Simulation summary

formula	symmetry	system	theory	remark	result
amorphous zirconium-aluminum-oxygen (18.2 at.% Zr, 18.2 at.% Al and 63.6 at.% O)	-	point defect Nb_Al, site-averaged, EF at the VBM, referenced to bcc Nb and fcc Al	r²SCAN	the same calculation in HSE06 failed its lab check; a learned potential made the glass	defect formation enthalpy in charge state +2 -2.64 eV; defect formation enthalpy in charge state +1 -0.03 eV; defect formation enthalpy in charge state 0 3.27 eV; defect formation enthalpy in charge state -1 6.89 eV
bismuth oxyiodide	-	nanosheet, +1.5% equibiaxial in-plane strain	HSE06@PBE	-	IP 6.96 eV
Ti3Ir2Au3	P-62m	-	r²SCAN	-	density of electronic states at εF 0.64 per eV per atom
BeSeO3·H2O	P2_12_12_1	point defect Cu_Be	HSE06	-	ε(2−/3−) − Ev 5.99 eV
CaAl2P2	P6_3/mmc	-	r²SCAN	without LO-TO splitting	top zone-centre optical mode 450 1/cm
SbAs3	R-3m	-	r²SCAN+rVV10	-	color coordinate L* 77; redness (a*) 2; yellowness (b*) 0.00; chroma in the CIE L*a*b* colour space 2
H4FeNBr3	P6_3	-	r²SCAN	-	largest atomic spin magnetic moment 3.567 Bohr magnetons
Cu5Zn4Ga	P4/mmm	-	HSE06	-	density of states N(E) averaged over approximately EF ± 0.2 eV 0.192 states/eV per atom
Mg2ZnAl9	P4/mmm	-	r²SCAN	-	Al–Al nearest-neighbor distance 2.82 angstrom; shortest Zn–Al bond length 2.82 angstrom; shortest Mg–Al bond length 2.87 angstrom
Ba2Ni(OH)6	P2_1/c	-	r²SCAN+U	-	specific heat cv at 298 K 0.557 J/g·K
BaSr3Si2	Pmc2_1	negative charge carriers (e⁻)	r²SCAN with spin–orbit coupling	The undoped crystal's own electrons and holes change the coefficient by 10 μV/K or more up to 10¹⁸ per cm³ at 600 K and up to 10¹⁹ at 900 K, and the second set's often at heavier doping and lower temperature too. Those values hang on the gap, and on giving electrons and holes the same relaxation time. r2SCAN usually makes a gap too narrow. HSE06 gives these bands a gap of 0.56 eV	peak thermoelectric power factor per relaxation time at 300 K 4.2 ×10¹⁰ W/(m K² s); peak thermoelectric power factor per relaxation time at 600 K 12 ×10¹⁰ W/(m K² s); peak thermoelectric power factor per relaxation time at 900 K 19 ×10¹⁰ W/(m K² s)
Fr3RbCu4	Pmmm	+1% biaxial strain in the (001) plane	PBEsol	-	volume per atom 36.5 Å³ per atom